Calculated properties

crystal	symmetry	functional	result
tetragonal Mo₂PdRh	#123	r2SCAN	Mo 4d contribution to N(E_F) in states per eV per Mo atom 0.91; Rh 4d contribution to N(E_F) in states per eV per Rh atom 0.52; Pd 4d contribution to N(E_F) in states per eV per Pd atom 0.32
orthorhombic AgEuO₄Ti	#57	r2SCAN	Ag 4d contribution to N(E_F) in states per eV per Ag atom 0.001; Eu 5d contribution to N(E_F) in states per eV per Eu atom 0.002; Eu 4f contribution to N(E_F) in states per eV per Eu atom 0.26; Ti 3d contribution to N(E_F) in states per eV per Ti atom 0.001; O 2p contribution to N(E_F) in states per eV per O atom 0.011
tetragonal Ba₂GeSn₄Zn₃	#115	r2SCAN	Ba 5d contribution to N(E_F) in states per eV per Ba atom 0.20; Zn 3d contribution to N(E_F) in states per eV per Zn atom 0.008; Sn 5s contribution to N(E_F) in states per eV per Sn atom 0.050; Sn 5p contribution to N(E_F) in states per eV per Sn atom 0.33; Ge 4s contribution to N(E_F) in states per eV per Ge atom 0.077; Ge 4p contribution to N(E_F) in states per eV per Ge atom 0.27
cubic Ba₄Bi₃	#220	r2SCAN+rVV10	Ba 5d contribution to N(E_F) in states per eV per Ba atom 0.40; Bi 6s contribution to N(E_F) in states per eV per Bi atom 0.009; Bi 6p contribution to N(E_F) in states per eV per Bi atom 1.83
tetragonal Ge₄Pt₃Sr₂Zn	#115	r2SCAN	Sr 4d contribution to N(E_F) in states per eV per Sr atom 0.36; Pt 5d contribution to N(E_F) in states per eV per Pt atom 0.28; Zn 3d contribution to N(E_F) in states per eV per Zn atom 0.015; Ge 4s contribution to N(E_F) in states per eV per Ge atom 0.047; Ge 4p contribution to N(E_F) in states per eV per Ge atom 0.43
orthorhombic RhY₃	#63	r2SCAN	Y 4d contribution to N(E_F) in states per eV per Y atom 1.02; Rh 4d contribution to N(E_F) in states per eV per Rh atom 0.26
MgRh2Ge	Fm-3m	r2SCAN	Rh 4d contribution to N(E_F) in states per eV per Rh atom 0.36; Ge 4s contribution to N(E_F) in states per eV per Ge atom 0.024; Ge 4p contribution to N(E_F) in states per eV per Ge atom 0.24
tetragonal Au₂Ca₂Sr	#127	r2SCAN	Sr 4d contribution to N(E_F) in states per eV per Sr atom 1.12; Ca 3d contribution to N(E_F) in states per eV per Ca atom 0.55; Au 5d contribution to N(E_F) in states per eV per Au atom 0.053
cubic PdSbTi	#216	r2SCAN	Ti 3d contribution to N(E_F) in states per eV per Ti atom 1.70; Pd 4d contribution to N(E_F) in states per eV per Pd atom 0.28; Sb 5s contribution to N(E_F) in states per eV per Sb atom 0.012; Sb 5p contribution to N(E_F) in states per eV per Sb atom 0.16
monoclinic MoNi₂W	#6	r2SCAN	W 5d contribution to N(E_F) in states per eV per W atom 0.73; Mo 4d contribution to N(E_F) in states per eV per Mo atom 0.82; Ni 3d contribution to N(E_F) in states per eV per Ni atom 0.83
tetragonal Hf₃Ni₁₂Sc	#123	r2SCAN	Sc 3d contribution to N(E_F) in states per eV per Sc atom 0.054; Hf 5d contribution to N(E_F) in states per eV per Hf atom 0.061; Ni 3d contribution to N(E_F) in states per eV per Ni atom 0.24
monoclinic AuPdSr₄	#15	r2SCAN+rVV10	Sr 4d contribution to N(E_F) in states per eV per Sr atom 0.68; Pd 4d contribution to N(E_F) in states per eV per Pd atom 0.051; Au 5d contribution to N(E_F) in states per eV per Au atom 0.024
orthorhombic Ba₃Pd₂Sb₃	#63	r2SCAN+rVV10	Ba 5d contribution to N(E_F) in states per eV per Ba atom 0.13; Pd 4d contribution to N(E_F) in states per eV per Pd atom 0.20; Sb 5s contribution to N(E_F) in states per eV per Sb atom 0.009; Sb 5p contribution to N(E_F) in states per eV per Sb atom 0.30
orthorhombic In₂Ru₂Y₅	#64	r2SCAN	Y 4d contribution to N(E_F) in states per eV per Y atom 0.63; Ru 4d contribution to N(E_F) in states per eV per Ru atom 0.43; In 5s contribution to N(E_F) in states per eV per In atom 0.034; In 5p contribution to N(E_F) in states per eV per In atom 0.54
Rh8Zn5B4	Cmmm	r2SCAN	Rh 4d contribution to N(E_F) in states per eV per Rh atom 0.30; Zn 3d contribution to N(E_F) in states per eV per Zn atom 0.009; B 2p contribution to N(E_F) in states per eV per B atom 0.13
La2Pt3Zn6	P-62m	r2SCAN	La 5d contribution to N(E_F) in states per eV per La atom 0.67; La 4f contribution to N(E_F) in states per eV per La atom 0.11; Pt 5d contribution to N(E_F) in states per eV per Pt atom 0.16; Zn 3d contribution to N(E_F) in states per eV per Zn atom 0.007
monoclinic Au₂LaSn₂	#11	r2SCAN	La 5d contribution to N(E_F) in states per eV per La atom 0.57; La 4f contribution to N(E_F) in states per eV per La atom 0.13; Au 5d contribution to N(E_F) in states per eV per Au atom 0.091; Sn 5s contribution to N(E_F) in states per eV per Sn atom 0.040; Sn 5p contribution to N(E_F) in states per eV per Sn atom 0.36
cubic AgCaZn₄	#216	r2SCAN	Ca 3d contribution to N(E_F) in states per eV per Ca atom 0.50; Ag 4d contribution to N(E_F) in states per eV per Ag atom 0.089; Zn 3d contribution to N(E_F) in states per eV per Zn atom 0.011
cubic FeRuWZn	#216	r2SCAN	W 5d contribution to N(E_F) in states per eV per W atom 0.25; Fe 3d contribution to N(E_F) in states per eV per Fe atom 1.18; Ru 4d contribution to N(E_F) in states per eV per Ru atom 0.53; Zn 3d contribution to N(E_F) in states per eV per Zn atom 0.019
LaMg3Ag	Pnma	r2SCAN	La 5d contribution to N(E_F) in states per eV per La atom 1.49; La 4f contribution to N(E_F) in states per eV per La atom 0.12; Ag 4d contribution to N(E_F) in states per eV per Ag atom 0.035
tetragonal Mg₄Sn₅	#139	r2SCAN	Sn 5s contribution to N(E_F) in states per eV per Sn atom 0.094; Sn 5p contribution to N(E_F) in states per eV per Sn atom 0.51
orthorhombic Ca₂N₂Sn	#64	r2SCAN	Ca 3d contribution to N(E_F) in states per eV per Ca atom 0.013; Sn 5s contribution to N(E_F) in states per eV per Sn atom 0.014; Sn 5p contribution to N(E_F) in states per eV per Sn atom 0.062; N 2p contribution to N(E_F) in states per eV per N atom 0.050
Zr5AgSn3	P63/mcm	r2SCAN	Zr 4d contribution to N(E_F) in states per eV per Zr atom 1.05; Ag 4d contribution to N(E_F) in states per eV per Ag atom 0.041; Sn 5s contribution to N(E_F) in states per eV per Sn atom 0.016; Sn 5p contribution to N(E_F) in states per eV per Sn atom 0.11
monoclinic CaScY	#12	r2SCAN	Ca 3d contribution to N(E_F) in states per eV per Ca atom 0.40; Y 4d contribution to N(E_F) in states per eV per Y atom 0.97; Sc 3d contribution to N(E_F) in states per eV per Sc atom 0.93